formula	space group	case	method	remark	result
monoclinic hafnia	P2$_{1}$/c	substitutional La impurity at the Hf site	r²SCAN, against HSE06's band edges	-	defect's acceptor level, above the valence-band top 0.79 eV; defect's deepest level, from the nearer band edge 0.79 eV; peak of the defect's emission 3.66 eV; defect's classical barrier to capture 2.71 eV
Mg2CdZn2Te5	I-4m2	As on Te's site	r²SCAN+rVV10, against HSE06's band edges	-	defect's acceptor level, above the valence-band top 0.52 eV; defect's deepest level, from the nearer band edge 0.52 eV
CdSnSb2	I-42d	interstitial P	a hydrogen-like model (on r²SCAN+rVV10's band mass)	a hydrogen-like estimate	defect's acceptor level, above the valence-band top 0.06 eV; defect's deepest level, from the nearer band edge 0.06 eV
ZrSe2	P-3m1	interstitial O	r²SCAN+rVV10, against HSE06's band edges	-	defect's acceptor level, above the valence-band top 0.79 eV; defect's deepest level, from the nearer band edge 0.17 eV
Cd4Te3Se	P-43m	Sb on Se's site	r²SCAN+rVV10, against HSE06's band edges	-	defect's acceptor level, above the valence-band top 0.57 eV; defect's deepest level, from the nearer band edge 0.57 eV
ordered AlSb$_{0.5}$As$_{0.5}$	I-42d	substitutional Mn impurity at the Al site	r²SCAN+rVV10, against HSE06's band edges	-	defect's acceptor level, above the valence-band top 0.29 eV; defect's deepest level, from the nearer band edge 0.29 eV
ordered ZnSn$_{0.5}$Si$_{0.5}$P$_{2}$	I-4	substitutional Al impurity at the Si site	a hydrogen-like model (on r²SCAN's band mass)	a hydrogen-like estimate	defect's acceptor level, above the valence-band top 0.04 eV; defect's deepest level, from the nearer band edge 0.04 eV
ordered BeSnAs$_{0.5}$P$_{1.5}$	C2	substitutional Ni impurity at the Sn site	r²SCAN, against HSE06's band edges	-	defect's acceptor level, above the valence-band top 0.26 eV; defect's deepest level, from the nearer band edge 0.53 eV; peak of the defect's emission 0.81 eV; defect's classical barrier to capture 1.21 eV